Simulation summary

niobium(IV) oxychloride in C2 | HSE06 | calculated smallest valence-to-conduction band separation at the same k-point 1.96 eV
Tl2SeO3 in C2 | r2SCAN+rVV10 | net magnetic moment μ 0.00 Bohr magnetons per atom
CuKF$_{4}$ in I4/mcm | r2SCAN | current spin polarization along the optimal direction 0.0 % | maximum altermagnetic spin splitting 0.00 eV | average altermagnetic (AM) splitting of opposite-spin bands 0.000 eV
Al$_{9}$Ce$_{2}$C$_{8}$ in R3m | r2SCAN | mass density 4.33 g/cc | E$_{hull}$ (compound itself excluded from the hull) 16 meV per atom | E$_{coh}$ per atom 5.63 eV atom⁻¹ | Fermi-level density of states 0.14 per eV per atom